Simulation summary

| Crystal | Symmetry | Case | Method | BSE refractive index at 589 nm | measured |
|---|---|---|---|---|---|
| cubic AlN | F-43m | at 4 gigapascals | HSE06+BSE | 2.255 | AlN (P63mc) at ambient pressure: refractive index = 2.1 |